Simulation summary

r2SCAN + SOC run on lanthanum tantalum oxide (La3TaO7) (space group Cmmm, orthorhombic), p-type transport finished: maximum PF/τ at 300 K = 24 ×10¹⁰ W/(m K² s), maximum PF/τ at 600 K = 39 ×10¹⁰ W/(m K² s), maximum PF/τ at 900 K = 43 ×10¹⁰ W/(m K² s)